DFT results

| Formula | Symmetry | Method | Result |
|---|---|---|---|
| Cs3RbOs2O8 | P-3m1 | r2SCAN | principal EFG component V_zz at the Rb site -4.25 ×10²¹ V/m²; Rb quadrupolar asymmetry parameter η_Q 0.01; Rb NQCC (absolute value) 13.7 MHz; position of the highest-frequency peak in the rubidium NQR spectrum 6.86 MHz |
| ScV6Sn4 | R-3m | r2SCAN | principal EFG component V_zz at the Sc site -2.42 ×10²¹ V/m²; Sc quadrupolar asymmetry parameter η_Q 0.02; Sc NQCC (absolute value) 12.9 MHz; position of the highest-frequency peak in the scandium NQR spectrum 2.76 MHz; principal EFG component V_zz at the V site -4.85 ×10²¹ V/m²; V quadrupolar asymmetry parameter η_Q 0.20 |
| EuIn2 | P63/mmc | r2SCAN | principal EFG component V_zz at the Eu site -1.04 ×10²¹ V/m²; Eu quadrupolar asymmetry parameter η_Q 0.00; Eu NQCC (absolute value) 22.7 MHz; position of the highest-frequency peak in the europium NQR spectrum 6.81 MHz; principal EFG component V_zz at the In site 4.44 ×10²¹ V/m²; In quadrupolar asymmetry parameter η_Q 0.00 |
| Y2RhPt3Ga4 | P-4m2 | r2SCAN | principal EFG component V_zz at the Y site 3.18 ×10²¹ V/m²; Y quadrupolar asymmetry parameter η_Q 0.09; principal EFG component V_zz at the Rh site 3.25 ×10²¹ V/m²; Rh quadrupolar asymmetry parameter η_Q 0.00 |
| CsYP4O12 | P21/c | r2SCAN | principal EFG component V_zz at the Cs site -6.51 ×10²¹ V/m²; Cs quadrupolar asymmetry parameter η_Q 0.34; Cs NQCC (absolute value) 0.540 MHz; position of the highest-frequency peak in the cesium NQR spectrum 0.114 MHz; principal EFG component V_zz at the Y site 5.54 ×10²¹ V/m²; Y quadrupolar asymmetry parameter η_Q 0.84 |
| MgPt2Sn2 | C2/m | r2SCAN | principal EFG component V_zz at the Mg site -3.78 ×10²¹ V/m²; Mg quadrupolar asymmetry parameter η_Q 0.38; Mg NQCC (absolute value) 18.2 MHz; position of the highest-frequency peak in the magnesium NQR spectrum 5.31 MHz; principal EFG component V_zz at the Sn site 10.4 ×10²¹ V/m²; Sn quadrupolar asymmetry parameter η_Q 0.76 |
| RbAgPuSeS2 | P21/m | r²SCAN+rVV10 | principal EFG component V_zz at the Se site -13.3 ×10²¹ V/m²; Se quadrupolar asymmetry parameter η_Q 0.28 |
| C2H3AgN6O2 | P21/c | r²SCAN+rVV10 | principal EFG component V_zz at the Ag site 13.2 ×10²¹ V/m²; Ag quadrupolar asymmetry parameter η_Q 0.96 |